Simulation summary

Calculations on CrIr2O6 (P42/mnm) with r²SCAN+U yield a unit cell volume (Z = 2) of 186.5 Å³.

With N12, we obtain for MgBa2S2I2 (I4/mmm, tetragonal) a unit cell volume (14 atoms) of 435.1 Å³ and a volume per atom of 31.08 Å³.